tetragonal GeRh2Ta in I4/mmm | r²SCAN | field gradient Vzz (Ge): 8.91 ×10²¹ V/m² | field gradient's asymmetry (Ge): 0.00 | quadrupole coupling size (Ge): 42.2 MHz | highest NQR line (Ge): 7.04 MHz